According to DFT-r2SCAN, cubic TlPb<sub>3</sub>S<sub>4</sub> (space group #225) has a volume of the conventional unit cell (64 atoms) of 1687 Å³. At the DFT-PBEsol level, trigonal ordered Al<sub>0.5</sub>Ga<sub>1.5</sub>NP (space group #156) shows a volume of the conventional unit cell (8 atoms) of 123.8 Å³. According to DFT-r2SCAN, tetragonal Ti<sub>2</sub>Ni<sub>2</sub>Al (space group #127) has a volume of the conventional unit cell (10 atoms) of 137.8 Å³ and a volume per atom of 13.78 Å³. At the DFT-PBEsol level, orthorhombic InGa<sub>3</sub>N<sub>2</sub>As<sub>2</sub> (space group #35) shows a volume of the conventional unit cell of 279.9 Å³, a number of formula units Z of 2 and a volume per atom of 17.49 Å³. At the DFT-PBEsol level, tetragonal SnGeO<sub>4</sub> (space group #88) shows a volume of the conventional unit cell of 249.4 Å³ and a number of formula units Z of 4. At the DFT-r2SCAN level, rhombohedral Ba<sub>16</sub>WGe<sub>16</sub>Si<sub>15</sub> (space group #146) shows a volume of the conventional unit cell (hexagonal axes, 144 atoms) of 3862 Å³ and a volume per atom of 26.82 Å³. According to DFT (LDA), L12 TiCo3 (space group Pm-3m) (remark: doubtful) has a volume of the conventional unit cell of 42.55 Å³ and a number of atoms in the cell of 4. At the DFT-r2SCAN level, Ti2MoIr (space group Fm-3m) shows a volume of the conventional unit cell of 240.6 Å³ and a number of formula units Z of 4. According to DFT-r2SCAN, InAlWO6 (space group P-31c) has a volume of the conventional unit cell (Z = 2) of 197.5 Å³. According to r2SCAN+rVV10, Ba2Li2STeF2 (space group P4mm) has a volume of the conventional unit cell (8 atoms) of 175.5 Å³. At the r2SCAN+rVV10 level, orthorhombic Mn<sub>3</sub>Cu<sub>4</sub>P<sub>3</sub> (space group #63) shows a volume of the conventional unit cell (Z = 4) of 514.0 Å³. According to PET-OMat-S (machine-learned potential), tetragonal ordered CsNaSe<sub>0.5</sub>Te<sub>0.5</sub> (space group #99) has a volume of the conventional unit cell of 229.0 Å³ and a number of atoms in the cell of 6. According to PET-OMat-S (machine-learned potential), hexagonal LaPt<sub>5</sub> (space group #191) has a volume of the conventional unit cell (6 atoms) of 113.8 Å³. At the r2SCANh level, tetragonal CsPb<sub>2</sub>Br<sub>5</sub> (space group #140) shows a volume of the conventional unit cell of 1129 Å³ and a number of formula units Z of 4. At the DFT-r2SCAN level, TaNbSn4 (space group I4/mcm) shows a volume of the conventional unit cell (24 atoms) of 543.8 Å³. At the r2SCAN+rVV10 level, monoclinic SrHgTe<sub>2</sub> (space group #12) shows a volume of the conventional unit cell (8 atoms) of 289.4 Å³ and a volume per atom of 36.18 Å³. According to DFT-r2SCAN, Na5B3O6(C2O4) (space group P-1) has a volume of the conventional unit cell (Z = 1) of 254.8 Å³. According to DFT-r2SCAN, hexagonal BaCaPb (space group #189) has a volume of the conventional unit cell of 352.1 Å³ and a number of atoms in the cell of 9. According to DFT-r2SCAN, orthorhombic ScZr<sub>2</sub>Sn (space group #63) has a volume of the conventional unit cell (16 atoms) of 381.4 Å³ and a volume per atom of 23.84 Å³. At the DFT-PBEsol level, MgAgBi (space group F-43m) shows a volume of the conventional unit cell (Z = 4) of 291.7 Å³. According to r2SCAN+rVV10, GeO (space group Fm-3m) has a volume of the conventional unit cell (Z = 4) of 104.7 Å³ and a volume per atom of 13.09 Å³. According to DFT-PBEsol, IrSnTe (space group P21/c) has a volume of the conventional unit cell (12 atoms) of 267.6 Å³. At the DFT-r2SCAN level, monoclinic NaLiPtO<sub>3</sub> (space group #11) shows a volume of the conventional unit cell of 133.3 Å³, a number of formula units Z of 2 and a volume per atom of 11.11 Å³. According to DFT-r2SCAN, monoclinic Li<sub>2</sub>CdSnTeSe<sub>3</sub> (space group #8) has a volume of the conventional unit cell of 443.2 Å³, a number of atoms in the cell of 16 and a volume per atom of 27.70 Å³.